According to r2SCAN+rVV10, Y6Sb2TeSe3 in C2/m has a mean Bader charge (Y) of 1.69 e, a mean Bader charge (Sb) of -1.84 e, a mean Bader charge (Te) of -1.47 e and a mean Bader charge (Se) of -1.67 e.

According to r²SCAN, ordered CoGa₀.₈Al₀.₂ in P4/mmm, No. 123 has a largest spin moment within a sphere of 0.73 μB.

According to r2SCAN+rVV10, In3Se2 in Fdd2 has a reflectance (450 nm) of 51 %, a reflectance (550 nm) of 52 %, a reflectance (633 nm) of 56 % and a reflectance (650 nm) of 55 %.

According to r²SCAN, B2 RhHo has a colour CIELAB (L*) of 73, a colour CIELAB (b*) of 15 and a colour CIELAB (C*) of 17.

At the r²SCAN level, PuPbCs₂O₆ in C2/m, No. 12 shows an electron mass (along b) of 15 m_e and an electron mass (at 25° from the normal to the ab plane) of 36 m_e.

According to HSE, a nearest-neighbor Mg(Zn)–W(In) pair in indium gallium zinc oxide in P2/m, No. 10 (long-range-ordered alloy) has a transition level above valence band (+2/+1) of 2.61 eV and a transition level below conduction band (+2/+1) of 0.38 eV.

According to r²SCAN, Cr₂Tl₂AsS₆ in C2/m, No. 12 has a net magnetic moment of 0.0 μB per atom.

According to r²SCAN, La2CoPt3Ge4 in P-4m2 has a volume of 19 Å³ per atom.

At the r2SCAN+U level, Cu₆BiO₈Br in Fm3̄m, No. 225 shows an energy above hull of 0.0 meV/atom, a density of 6.69 g/cm³ and a formation energy with spin-orbit coupling of -0.870 eV/atom.

At the HSE level, YFeAs₂O₈ in I4̄m2, No. 119 shows a calculated least direct gap of 3.52 eV.

According to r²SCAN, aluminum fluoride oxide in Pnma, No. 62 has a vibrational free energy (50 K) of 83 meV/atom, a vibrational free energy (100 K) of 82 meV/atom, a vibrational free energy (200 K) of 77 meV/atom, a vibrational free energy (298 K) of 66 meV/atom, a vibrational free energy (600 K) of -2 meV/atom and a vibrational free energy (1000 K) of -146 meV/atom.

According to r2SCAN+rVV10 shifted to the HSE06 gap, Zr₂HgI₄ in C2/m, No. 12 has a calculated onset above band gap of 0.14 eV, an onset of direct absorption at 10 per μm of 1.01 eV, a direct absorption at 589 nm of 16 per μm and an efficiency of an ideal solar cell 0.5 μm thick by direct absorption of 20.8 %.

At the r²SCAN level, Sc4AsP3 in Cmmm shows a permittivity at 633 nm (ε1) of 8.0 and a permittivity at 633 nm (ε2) of 14.

According to r²SCAN, Ba₄CaCu₂O₉C in Amm2, No. 38 has a refractive indices for light polarised (along a) of 1.952, a refractive indices for light polarised (along b) of 2.040 and a refractive indices for light polarised (along c) of 2.064.

At the r2SCAN with spin–orbit coupling level, HfIn₃Y₃Se₈ in R3̄m, No. 166 shows a valence spin splitting of 0.00 meV, a valence spin splitting coefficient α of 0.00 eV Å, a conduction spin splitting of 0.00 meV and a conduction spin splitting coefficient α of 0.00 eV Å.

At the r²SCAN level, Ba2Pt4Ga3Sb in P-4m2 shows an electrons per atom (filled shells, Ga 4p) of 2.2, a band centre from the Fermi level (filled shells, Ga 4p) of -3.20 eV, an electrons per atom (filled shells, Sb 5s) of 1.6, a band centre from the Fermi level (filled shells, Sb 5s) of -9.76 eV, an electrons per atom (filled shells, Sb 5p) of 3.5 and a band centre from the Fermi level (filled shells, Sb 5p) of -3.66 eV.